Simulation summary

YAg₆Al₆ (Immm, No. 71); r²SCAN; plasma frequency: 5.10 eV; rms electron group velocity at EF: 8.75 ×10⁵ m/s; resistivity–mean free path product (ρλ): 17.0 ×10⁻¹⁶ Ω m²; ħω_p,min: 4.62 eV; maximum plasma frequency: 5.91 eV; figure of merit ρλ along the optimal transport axis: 13.1 ×10⁻¹⁶ Ω m²
Nb₅Ga₁₃ (Cmmm, No. 65); r²SCAN; plasma frequency: 2.80 eV; rms electron group velocity at EF: 4.05 ×10⁵ m/s; resistivity–mean free path product (ρλ): 28.7 ×10⁻¹⁶ Ω m²; ħω_p,min: 2.05 eV; maximum plasma frequency: 3.38 eV; figure of merit ρλ along the optimal transport axis: 21.4 ×10⁻¹⁶ Ω m²
La₄AgAuN (Cmcm, No. 63); r²SCAN; plasma frequency: 2.69 eV; rms electron group velocity at EF: 2.92 ×10⁵ m/s; resistivity–mean free path product (ρλ): 22.4 ×10⁻¹⁶ Ω m²; ħω_p,min: 1.58 eV; maximum plasma frequency: 3.14 eV; figure of merit ρλ along the optimal transport axis: 17.1 ×10⁻¹⁶ Ω m²
Ag₂Fe(BO₃)₂ (P1̄, No. 2); r2SCAN+U; plasma frequency: 0.31 eV; rms electron group velocity at EF: 0.74 ×10⁵ m/s; resistivity–mean free path product (ρλ): 408 ×10⁻¹⁶ Ω m²; ħω_p,min: 0.17 eV; maximum plasma frequency: 0.38 eV; figure of merit ρλ along the optimal transport axis: 297 ×10⁻¹⁶ Ω m²
TiCoNi₂ (I4/mmm, No. 139); r²SCAN; plasma frequency: 4.16 eV; rms electron group velocity at EF: 4.66 ×10⁵ m/s; resistivity–mean free path product (ρλ): 13.9 ×10⁻¹⁶ Ω m²; ħω_p,min: 3.99 eV; maximum plasma frequency: 4.50 eV; figure of merit ρλ along the optimal transport axis: 11.5 ×10⁻¹⁶ Ω m²
Sr₃Si₅ (P6̄2m, No. 189); r²SCAN; plasma frequency: 2.51 eV; rms electron group velocity at EF: 4.27 ×10⁵ m/s; resistivity–mean free path product (ρλ): 35.8 ×10⁻¹⁶ Ω m²; ħω_p,min: 2.42 eV; maximum plasma frequency: 2.68 eV; figure of merit ρλ along the optimal transport axis: 31.6 ×10⁻¹⁶ Ω m²
CsYb₃Se₄ (P6₃/mmc, No. 194); r2SCAN+rVV10; plasma frequency: 0.35 eV; rms electron group velocity at EF: 0.25 ×10⁵ m/s; resistivity–mean free path product (ρλ): 129 ×10⁻¹⁶ Ω m²; ħω_p,min: 0.09 eV; maximum plasma frequency: 0.42 eV; figure of merit ρλ along the optimal transport axis: 90.6 ×10⁻¹⁶ Ω m²
L12 ScPt₃; r²SCAN; plasma frequency: 4.93 eV; rms electron group velocity at EF: 4.44 ×10⁵ m/s; resistivity–mean free path product (ρλ): 10.2 ×10⁻¹⁶ Ω m²
La3Mg2Pd4 (C2/m); r²SCAN; plasma frequency: 3.09 eV; rms electron group velocity at EF: 3.73 ×10⁵ m/s; resistivity–mean free path product (ρλ): 21.1 ×10⁻¹⁶ Ω m²; ħω_p,min: 2.84 eV; maximum plasma frequency: 3.36 eV; figure of merit ρλ along the optimal transport axis: 17.5 ×10⁻¹⁶ Ω m²
Y₄SbTe₇ (P4̄m2, No. 115); r2SCAN+rVV10; plasma frequency: 4.93 eV; rms electron group velocity at EF: 13.8 ×10⁵ m/s; resistivity–mean free path product (ρλ): 28.5 ×10⁻¹⁶ Ω m²; ħω_p,min: 0.18 eV; maximum plasma frequency: 6.04 eV; figure of merit ρλ along the optimal transport axis: 19.0 ×10⁻¹⁶ Ω m²
ZrCu₂Zn₉ (I4₁/amd, No. 141); r²SCAN; plasma frequency: 3.60 eV; rms electron group velocity at EF: 6.55 ×10⁵ m/s; resistivity–mean free path product (ρλ): 26.2 ×10⁻¹⁶ Ω m²; ħω_p,min: 3.51 eV; maximum plasma frequency: 3.65 eV; figure of merit ρλ along the optimal transport axis: 24.8 ×10⁻¹⁶ Ω m²
Ag5Ga (C2/m); r²SCAN; plasma frequency: 7.64 eV; rms electron group velocity at EF: 11.9 ×10⁵ m/s; resistivity–mean free path product (ρλ): 10.4 ×10⁻¹⁶ Ω m²; ħω_p,min: 7.33 eV; maximum plasma frequency: 8.13 eV; figure of merit ρλ along the optimal transport axis: 9.34 ×10⁻¹⁶ Ω m²